First-principles data

With MACE-MPA-0 (machine-learned potential), we obtain for MnSnCl6 (P312) (remark: not the ground state) a minimum optical phonon frequency ω_min at the Γ point (imaginary modes negative) of 81.64 1/cm.
Calculations on Sn-119 Moessbauer spectrometry of tetragonal SnPd2CaSb (P4/nmm, No. 129) with DFT-r2SCAN yield an isomeric shift of Sn referred to CaSnO3 or SnO2 of 1.80 mm/s, a tin quadrupole splitting Δ of 0.83 mm/s, an electric field gradient V_zz at Sn of -9.97 ×10²¹ V/m² and a η_Q(Sn) of 0.00.
Calculations on monoclinic C6Br4O6Ru2 (C2/m, No. 12) (P = 8 GPa) with PBE0 yield a calculated electronic band gap of 4.09 eV.
Calculations on rhombohedral Rh3Ni3Se8 (R-3m, No. 166) with DFT-r2SCAN yield an average Bader charge of Ni of 0.43 e, an average Bader charge of Rh of 0.32 e and an average Bader charge of Se of -0.28 e.
With DD-r2SCANH, we obtain for rhombohedral RbAsTe2 (R3m, No. 160) a calculated electronic band gap of 1.13 eV.
Calculations on Zn3Al (C2/m) (+2% biaxial strain in the (010) plane, other dimensions held) with DFT-PBEsol (remark: without LO-TO splitting) yield an ω_max(Γ) of 257 1/cm.
With DFT-r2SCAN, we obtain for cubic ZnCdK2F6 (Fm-3m, No. 225) a formation energy relative to the convex hull of 10 meV per atom, an atomization energy per atom of 3.71 eV/atom and a theoretical density of 4.11 g cm⁻³.
Calculations on tetragonal Tc5Si3 (I4/mcm, No. 140) with DFT-r2SCAN yield an average Tc vibrational frequency ω_av of 171 1/cm and an average Si vibrational frequency ω_av of 330 1/cm.
With DFT-r2SCAN, we obtain for orthorhombic CuBiO4 (Cmmm, No. 65) (+1% (001) biaxial strain) an atomic volume of 11.8 A^3/atom.
Calculations on orthorhombic CsP (P2_12_12_1, No. 19) with r2SCAN+rVV10 yield a conduction-band effective mass of 0.63 m_0.
With r2SCAN+rVV10, we obtain for orthorhombic Bi2Ba3O (Cmcm, No. 63) a wavelength of the reflectance dip of 560 nm and a reflectance R(λ_dip) of 25 %.
Calculations on monoclinic CrSc2F8 (C2/m, No. 12) with r2SCAN+U (remark: elastically unstable) yield a 44 component of the elastic stiffness tensor in Voigt notation of -7.2 GPa, a 55 component of the elastic stiffness tensor in Voigt notation of 68.0 GPa, a 66 component of the elastic stiffness tensor in Voigt notation of 20.4 GPa, a 15 component of the elastic stiffness tensor in Voigt notation of -44.9 GPa, a 25 component of the elastic stiffness tensor in Voigt notation of 13.2 GPa and a 35 component of the elastic stiffness tensor in Voigt notation of -1.0 GPa.
Calculations on the (11-20) face of rhombohedral GaCuAu2Sc4 (R-3m, No. 166) (thickness t = 7.0 Å) with DFT-HSE06 (remark: doubtful: it includes the strain energy of another functional's geometry) yield a surface formation energy of 1.26 J m-2.
Calculations on tetragonal ZnAuHf4 (P4/mmm, No. 123) with DFT-r2SCAN yield an average imaginary part of the interband relative permittivity (800–2500 nm) of 30.
With DFT-r2SCAN, we obtain for cubic CsYSe2O6 (Pa-3, No. 205) a B/G of 1.28, a longitudinal speed of sound of 4.08 km s⁻¹, a shear wave velocity of 2.52 km s⁻¹, a mean acoustic wave velocity of 2.78 km s⁻¹, a Θ_D of 320 K and an amorphous limit of the lattice thermal conductivity of 0.76 W/(m K).
Calculations on Sr2Ni3GaGe4 (P-4m2) with DFT-r2SCAN yield a Bader volume averaged over Sr sites of 17.2 Å³, a Bader volume averaged over Ni sites of 15.7 Å³, a Bader volume averaged over Ga sites of 16.9 Å³ and a Bader volume averaged over Ge sites of 20.0 Å³.
Calculations on monoclinic Bi2ZnF8 (C2/m, No. 12) with DFT-PBEsol yield a minimum optical phonon frequency ω_min at the Γ point (imaginary modes negative) of 76.48 1/cm.
Calculations on orthorhombic AlTi4C2 (Cmcm, No. 63) with DFT-r2SCAN yield a 44 component of the elastic stiffness tensor in Voigt notation of 88.0 GPa, a 55 component of the elastic stiffness tensor in Voigt notation of 144 GPa and a 66 component of the elastic stiffness tensor in Voigt notation of 164 GPa.
With DFT-HSE06, we obtain for monoclinic K2GeSeTe (P2_1/m, No. 11) an enthalpy of formation of -0.82 eV/atom.
Calculations on B1 potassium hydride with DFT-r2SCAN yield a largest phonon frequency in the Brillouin zone of 798 1/cm, a maximum longitudinal phonon frequency at the Gamma point of 798 1/cm, an average phonon frequency of 352 1/cm, a Debye temperature θ_D from the average phonon frequency of 676 K, a largest phonon band gap of 330 1/cm and a ZPVE of 65.5 meV per atom.
With r2SCAN+rVV10, we obtain for orthorhombic AuBa2Se (Cmcm, No. 63) an enthalpy of formation of -1.52 eV/atom.
Calculations on holes in NH4BeF3 (P21/c) with r2SCAN with spin–orbit coupling (remark: The holes are so heavy that they may hop rather than move in bands, which the calculation assumes) yield a S at carrier concentration 1e+18 cm⁻³ and T = 600 K of 860 μV K⁻¹, a S at carrier concentration 1e+19 cm⁻³ and T = 600 K of 662 μV K⁻¹, a S at carrier concentration 1e+20 cm⁻³ and T = 600 K of 464 μV K⁻¹ and a S at carrier concentration 1e+21 cm⁻³ and T = 600 K of 265 μV K⁻¹.
With DFT-r2SCAN, we obtain for rhombohedral Cu2NiMg4 (R-3m, No. 166) a CIELAB lightness L* of 85, a CIE 1976 a* coordinate of 1, a colour coordinate b* of 0.00 and a chroma in the CIE L*a*b* colour space of 1.
Calculations on WBr3Cl (P-1) with DFT-HSE06 yield a calculated electronic band gap of 0.96 eV.
With r2SCAN+rVV10, we obtain for a 2D sheet of rhombohedral aluminium chloride (R-3, No. 148) (number of layers: 1) a cleaving energy of 0.19 J m-2.
With r2SCAN with spin–orbit coupling, we obtain for holes in DyAuGe (P63mc) (remark: The undoped crystal's own electrons and holes change the coefficient by 10 μV/K or more up to 10²⁰ per cm³ at 300 K, up to 10²⁰ at 600 K and up to 10²⁰ at 900 K, and the second set's often at heavier doping and lower temperature too. Those values, of which some even have their sign reversed, hang on the overlap, and on giving electrons and holes the same relaxation time. r2SCAN can close a real gap. In the DFT code and without spin-orbit coupling, HSE06 gives these bands no gap) a S at carrier concentration 1e+18 cm⁻³ and T = 900 K of -16 μV K⁻¹, a S at carrier concentration 1e+19 cm⁻³ and T = 900 K of -15 μV K⁻¹, a S at carrier concentration 1e+20 cm⁻³ and T = 900 K of -4 μV K⁻¹ and a S at carrier concentration 1e+21 cm⁻³ and T = 900 K of 47 μV K⁻¹.
Calculations on Sc3Co8Sn (P3m1) with DFT-r2SCAN yield a shortest Co–Co bond length of 2.40 Å, a NN Sc–Co separation of 2.81 Å and a NN Co–Sn separation of 2.85 Å.
Calculations on triclinic V2MnTeO7 (P-1, No. 2) with r2SCAN+U yield a magnetic moment per atom of 0.64 μB per atom.
With DFT-HSE06, we obtain for monoclinic GaB2AlN3As (Pm, No. 6) an atomic volume of 10.3 A^3/atom.
With DFT-r2SCAN, we obtain for orthorhombic Zn3Mg2 (Cmce, No. 64) a reflectivity at 450 nm of 77 %, a reflectivity at 550 nm of 79 %, a reflectivity at 633 nm of 78 % and a reflectivity at 650 nm of 77 %.
Calculations on the (211) face of cubic Zn8TeSe7 (F-43m, No. 216) with r2SCAN+rVV10 (remark: may be polar) yield a surface formation energy of 0.83 J m-2.
Calculations on monoclinic PuBeF5 (C2/c, No. 15) with DFT-r2SCAN yield a magnetic moment per atom of 0.71 μB per atom.